CaNiF₆ (R3̄), temperature: 300
functional: self-consistent phonons (a learned potential corrected by PBEsol, on DFT's structure as the potential relaxed it when warm)
lowest static frequency in the superlattice at 300 K by SCPH in a potential corrected to PBEsol: 30 cm⁻¹
static frequency of the softest mode that doubles the cell at 300 K by SCPH in a potential corrected to PBEsol: 42 cm⁻¹
static frequency of the lowest optical mode at Γ at 300 K by SCPH in a potential corrected to PBEsol: 99 cm⁻¹
anharmonicity σ at 300 K by SCPH as relaxed by a learned potential corrected to PBEsol: 0.26
vibrational free energy at 300 K by SCPH in a potential corrected to PBEsol: 20.9 meV per atom
vibrational entropy at 300 K by SCPH in a potential corrected to PBEsol: 189.6 J/(mol K)